Calculated properties

DFT-r2SCAN gives AuNi3Ca2Ge4 (space group P-4m2) an average Bader volume of Ca of 13.2 Å3, an average Bader volume of Ni of 15.4 Å3, an average Bader volume of Au of 22.8 Å3 and an average Bader volume of Ge of 18.7 Å3.